## Zr2Rh4Pd2B [I4/mmm]
r2SCAN meta-GGA results
energy above hull: 6 meV/atom
cohesive energy: 6.13 eV/atom
states at Fermi level: 0.48 per eV per atom
unenhanced Sommerfeld coefficient: 10.17 mJ/(mol K²)
density: 10.36 g/cm³

## hafnium rhodium zinc silicide (HfRh<sub>4</sub>Zn<sub>2</sub>Si) [P4/mmm]
r2SCAN meta-GGA results
energy above hull: 0.0 meV/atom
cohesive energy: 5.30 eV/atom
states at Fermi level: 0.20 per eV per atom
unenhanced Sommerfeld coefficient: 3.76 mJ/(mol K²)
density: 11.17 g/cm³
formation energy with spin-orbit coupling: -0.832 eV/atom

## sodium thallium chromium fluoride (NaTl<sub>2</sub>CrF<sub>6</sub>) [Fm-3m]
r²SCAN+U results
isochoric heat capacity (50 K): 77 J/(mol K)
isochoric heat capacity (100 K): 136 J/(mol K)
isochoric heat capacity (200 K): 196 J/(mol K)
isochoric heat capacity (298 K): 220 J/(mol K)
isochoric heat capacity (600 K): 241 J/(mol K)
isochoric heat capacity (1000 K): 246 J/(mol K)

## Zr-Ti-V-Cu compound Zr<sub>3</sub>Ti<sub>2</sub>VCu<sub>2</sub> [C2], cell parameters taken from Zr<sub>3</sub>Ti<sub>2</sub>VPd<sub>2</sub>
PBEsol+DMFT results
electronic heat capacity coefficient γ: 33.712 mJ/(mol K²)

## Hf<sub>0.54</sub>Si<sub>0.25</sub>Al<sub>0.21</sub>O<sub>x</sub>N<sub>y</sub> glass (N/(N+O) = 0.3)
r²SCAN+rVV10 results
remark: a learned potential made the glass
vibrational entropy at 300 K: 2.04 k_B per atom
zero-point energy: 82.2 meV/atom

## W-Al compound WAl [P4/nmm]
DFT (PBEsol) results
lowest optical phonon at the zone centre (negative if imaginary): 151.1 cm⁻¹
mean linear thermal expansion coefficient at 300 K: 6.864 10⁻⁶/K
mean Grüneisen parameter at 300 K: 1.621
heat capacity at constant pressure at 300 K: 46.22 J/(mol K)
entropy at 298.15 K: 55.26 J/(mol K)

## calcium lanthanum telluride (CaLa<sub>2</sub>Te<sub>4</sub>) [P2/m]
r²SCAN+rVV10 results
vibrational entropy (50 K): 56.0 J/(mol K)
vibrational entropy (100 K): 139.3 J/(mol K)
vibrational entropy (200 K): 247.8 J/(mol K)
vibrational entropy (298 K): 315.0 J/(mol K)
vibrational entropy (600 K): 436.1 J/(mol K)
vibrational entropy (1000 K): 525.0 J/(mol K)

## La<sub>2</sub>Pd<sub>3</sub>GeSi<sub>4</sub> [P-4m2]
r2SCAN meta-GGA results
energy above hull: 52 meV/atom
cohesive energy: 5.08 eV/atom
states at Fermi level: 0.36 per eV per atom
unenhanced Sommerfeld coefficient: 8.5 mJ/(mol K²)
density: 7.00 g/cm³

## amorphous Zr70Pb30 oxide
r²SCAN+rVV10 results
remark: a learned potential made the glass
vibrational entropy at 300 K: 2.75 k_B per atom
zero-point energy: 60.4 meV/atom

## Mn-Zn-Ga compound MnZn<sub>6</sub>Ga [Amm2]
r2SCAN meta-GGA results
energy above hull: 57 meV/atom
cohesive energy: 1.87 eV/atom
states at Fermi level: 0.31 per eV per atom
unenhanced Sommerfeld coefficient: 5.76 mJ/(mol K²)
density: 7.42 g/cm³

## CsRb3Mg2Pb2 [Pm]
r2SCAN meta-GGA results
vibrational entropy (50 K): 124.8 J/(mol K)
vibrational entropy (100 K): 234.4 J/(mol K)
vibrational entropy (200 K): 361.6 J/(mol K)
vibrational entropy (298 K): 438.4 J/(mol K)
vibrational entropy (600 K): 576.8 J/(mol K)
vibrational entropy (1000 K): 678.4 J/(mol K)

## cubic perovskite BaNbO3 [Pm-3m], at 10 GPa
DFT (PBEsol) results
lowest optical phonon at the zone centre (negative if imaginary): 150.2 cm⁻¹
mean linear thermal expansion coefficient at 300 K: 4.876 10⁻⁶/K
mean Grüneisen parameter at 300 K: 1.330
heat capacity at constant pressure at 300 K: 99.90 J/(mol K)
entropy at 298.15 K: 102.85 J/(mol K)

## scandium titanium nickel silicide (ScTiNiSi<sub>2</sub>) [C2/m]
r2SCAN meta-GGA results
energy above hull: 30 meV/atom
cohesive energy: 5.38 eV/atom
states at Fermi level: 0.45 per eV per atom
unenhanced Sommerfeld coefficient: 5.35 mJ/(mol K²)
density: 4.63 g/cm³

## Rh₂RuCuZr₈ [I4/mmm]
PBEsol+DMFT results
electronic heat capacity coefficient γ: 19.85 mJ/(mol K²)

## NiPdCuGa [I-4m2]
r2SCAN meta-GGA results
energy above hull: 39 meV/atom
cohesive energy: 4.21 eV/atom
states at Fermi level: 0.27 per eV per atom
unenhanced Sommerfeld coefficient: 2.56 mJ/(mol K²)
density: 9.85 g/cm³

## iron titanium fluoride (FeTiF<sub>6</sub>) [P-1]
r²SCAN+U results
isochoric heat capacity (50 K): 35.2 J/(mol K)
isochoric heat capacity (100 K): 84.0 J/(mol K)
isochoric heat capacity (200 K): 140.0 J/(mol K)
isochoric heat capacity (298 K): 165.6 J/(mol K)
isochoric heat capacity (600 K): 189.6 J/(mol K)
isochoric heat capacity (1000 K): 196.0 J/(mol K)